Computed values

compound, symmetry, theory, remark, transition-state energy for splitting N2 in r2SCAN [eV]
Re2Fe (103) surface, "I4/mmm, No. 139", DFT-r2SCAN, "on (103), next to Fe and Re, at a higher saddle than the lowest, with the bond at 1.18 Å", -0.14